Computed values

- Li₂CaZrCl₈ in #2: r2SCAN+rVV10 electrons per atom (filled shells, Zr 4d) 2.4, electrons per atom (filled shells, Cl 3p) 5.6, band centre from the valence band top (filled shells, Cl 3p) -1.42 eV
- BeAl₂SiP₄ in #121: r²SCAN lowest optical phonon at the zone centre (negative if imaginary) 173.0 cm⁻¹, mean electronic relative permittivity 7.984, long-wavelength refractive index (mean over directions) 2.825
- rock-salt MgSe in Fm-3m, -0.75% uniaxial strain along [111]: r²SCAN (remark: without LO-TO splitting) highest zone-center phonon 186 cm⁻¹
- TiTa₂Pt in #40: r²SCAN unscreened plasma energy of free electrons 3.45 eV, least unscreened plasma energy over polarisations 3.26 eV, lowest plasmon 16.63 eV, plasmonic quality −ε1/ε2 at 633 nm 0.14, sunlight absorbed by an opaque piece 35 %, daylight through a 10 nm film 12 %